DFT-r2SCAN predicts that Na2UTeO7 in Ama2 has a B<sub>0</sub> of 85 GPa.
r²SCAN+rVV10 predicts that IrNi<sub>2</sub>Te<sub>6</sub> in P-31m has a B<sub>0</sub> of 53 GPa.
DFT-r2SCAN predicts that BiCo<sub>6</sub>Y<sub>12</sub> in Im-3 has a B<sub>0</sub> of 55 GPa.
DFT-r2SCAN gives T2-Al<sub>2</sub>C<sub>2</sub>Mg a B<sub>0</sub> of 144 GPa.
EAM (force field) gives CoFeTa<sub>4</sub> in I422 a B<sub>0</sub> of 156 GPa.
SevenNet-l3i5 (machine-learned potential) predicts that Cr<sub>2</sub>NbTaV<sub>2</sub> in Imm2 (superlattice with a 1 + 1 repeat) has a B<sub>0</sub> of 224 GPa.
DFT-PBEsol predicts that NbRhTaTi in P4mm has a B<sub>0</sub> of 198 GPa.
r²SCAN+rVV10 predicts that HgIn2GeAs4 in I-42m has a B<sub>0</sub> of 62 GPa.
r²SCAN+rVV10 predicts that Cs<sub>2</sub>In<sub>2</sub>Tl in I4/mmm has a B<sub>0</sub> of 20 GPa.
Experimentally, MgS (Fm-3m) has a bulk modulus of 78.9 GPa. r²SCAN+D4 predicts that rock salt MgS has a B<sub>0</sub> of 82 GPa.
PBEsol+D3(BJ) gives KAlSe2 in I4/mcm a B<sub>0</sub> of 34 GPa.
DFT-PBEsol gives PtRh<sub>2</sub>Sc<sub>3</sub> in P4/mmm a B<sub>0</sub> of 152 GPa.
DFT-r2SCAN predicts that C<sub>4</sub>IrLa<sub>3</sub> in C2/m has a B<sub>0</sub> of 100 GPa.
r²SCAN+U predicts that Ni3OF5 in Pmn21 has a B<sub>0</sub> of 121 GPa.
DFT-PBEsol predicts that GeMg<sub>2</sub>S<sub>4</sub> in P-3m1 has a B<sub>0</sub> of 55 GPa.
DFT-r2SCAN predicts that CdNa<sub>2</sub>Pb in F-43m has a B<sub>0</sub> of 28 GPa.
DFT-r2SCAN gives hexagonal Laves phase Co<sub>2</sub>Mg a B<sub>0</sub> of 123 GPa.
PET-MAD-S 1.6 (machine-learned potential) predicts that CdZn3SeTe2S in Pm has a B<sub>0</sub> of 52 GPa.
DFT-PBEsol gives C<sub>2</sub>Nb<sub>3</sub>P<sub>2</sub>Ta in P3m1 a B<sub>0</sub> of 246 GPa.
DFT-r2SCAN predicts that Ga<sub>9</sub>Rh<sub>2</sub> in Pc has a B<sub>0</sub> of 100 GPa.
DFT-r2SCAN predicts that B<sub>4</sub>CaTa in P6/mmm has a B<sub>0</sub> of 200 GPa.
DFT-r2SCAN predicts that AuZr<sub>2</sub> in C2/m has a B<sub>0</sub> of 122 GPa.
DFT-r2SCAN gives Co<sub>4</sub>HfRh in F-43m a B<sub>0</sub> of 208 GPa.
r²SCAN+rVV10 predicts that In<sub>5</sub>P<sub>3</sub>S<sub>3</sub> in Pmm2 has a B<sub>0</sub> of 43 GPa.